AuAsTe in Cm, (010) surface, 4.0 Å film; HSE03+SOC (remark: doubtful: it includes the strain energy of another functional's geometry); surface energy σ: 0.23 J/m2
tetragonal YMnCo₄ (111) in I4̄m2; r2SCAN; surface energy σ: 2.05 J/m2
orthorhombic TaW (101) in Imma, terminated by W over Ta; r2SCAN; surface energy σ: 3.55 J/m2
orthorhombic TbAl₄ (011) in Imma, terminated by half a layer of Al over Tb; r2SCAN; surface energy σ: 1.30 J/m2
orthorhombic BaTeS₃ (100) in Pnma; r2SCAN+rVV10; surface energy σ: 0.38 J/m2
Ta3C2 in R-3m, (11-20) surface, 9.4 Å film; HSE06 (remark: doubtful: it includes the strain energy of another functional's geometry); surface energy σ: 3.79 J/m2
Pd5BiSe2 in I4/mmm, (001) surface; r2SCAN; surface energy σ: 0.08 J/m2
Fe2CoNi in Pmmm, (001) surface; r2SCAN; surface energy σ: 2.40 J/m2
tetragonal HfTi₂V₂N₅ (110) in I4/mmm, 4.2 Å film; PET-OMat-S (machine-learned potential); surface energy σ: 0.98 J/m2
hexagonal Sr₃Mg₁₆ (101̄0) in P6₃/mmc; r2SCAN; surface energy σ: 0.77 J/m2
Ba2MgB6O12 in R-3, (01-12) surface; r2SCAN; surface energy σ: 0.62 J/m2
rhombohedral RhCo₄ (0001) in R3̄m, 10.1 Å film; MACE-MPA-0 (machine-learned potential); surface energy σ: 2.23 J/m2